Simulation summary

We ran r2SCAN+U on MnSn(PO₄)₂ (P2₁/m) (T = 600 K) and found that its median free path (heat carriers) is 19 nm, its median speed (heat carriers) is 2.8 km/s and its median lifetime (heat carriers) is 6.4 ps.
When Sr₂Pt₂Al (C2/c) is calculated with DFT (r2SCAN), the width of hyperbolic range is 0.00 eV and the mean interband ε2 from 800 to 2500 nm is 37.
We ran DFT (r2SCAN) on HgAs₂O₆ (P-31m) and found that its shear modulus is 45 GPa and its Young's modulus is 122 GPa.
When TiNb₁₂In₃ (Pmmm) is calculated with DFT (r2SCAN), the colour CIELAB (L*) is 81, the colour CIELAB (a*) is 0.00, the colour CIELAB (b*) is 3 and the colour CIELAB (C*) is 3.